When tetragonal Au₃Rh₂ [I4/mmm] is calculated with DFT-LDA, the total magnetic moment per formula unit is 0.44 μB. We ran r²SCAN on Zr2TaW2C5 [P3m1] and found that its total magnetic moment per formula unit is 0.00 μB. When orthorhombic Ti₇Si₃ [Cmme] is calculated with r²SCAN, the total magnetic moment per formula unit is 0.00 μB. When CaCdSe2 [Pmn21] is calculated with r²SCAN+rVV10, the total magnetic moment per formula unit is 0.00 μB. We ran r²SCAN on orthorhombic Cr₂BC [Cmcm] and found that its total magnetic moment per formula unit is 0.00 μB. We ran GGA-PBE on monoclinic USr₃O₆ [P2₁/c] and found that its total magnetic moment per formula unit is 0.00 μB. When tetragonal Cr₄KO₈ [I4/m] is calculated with r²SCAN, the total magnetic moment per formula unit is 9.00 μB. We ran r²SCAN on orthorhombic Ag₅Mn [Amm2] (remark: not the ground state) and found that its total magnetic moment per formula unit is 4.54 μB. We ran r²SCANh on triclinic Ag₂₄OS₇Br₈ [P-1] and found that its total magnetic moment per formula unit is 0.00 μB. We ran GGA-PBE on cubic Co₂Ca [Fd-3m] and found that its total magnetic moment per formula unit is 2.6 μB. We ran r²SCAN on Nb3Pd [Pm-3n] and found that its total magnetic moment per formula unit is 0.00 μB. When orthorhombic GeV₂O₇ [Pnma] is calculated with r²SCAN+rVV10, the total magnetic moment per formula unit is 0.00 μB. When tetragonal MnCu₄Te₄ [I-42m] is calculated with r²SCAN, the total magnetic moment per formula unit is 3.66 μB. We ran r²SCAN+rVV10 on monoclinic CuBS₂ [P2₁/c] and found that its total magnetic moment per formula unit is 0.00 μB. When orthorhombic PtV₂ [Cmcm] is calculated with GGA-PBE, the total magnetic moment per formula unit is 0.00 μB. We ran r²SCAN on Ta2Ni3Pd3 [P4mm] and found that its total magnetic moment per formula unit is 0.00 μB.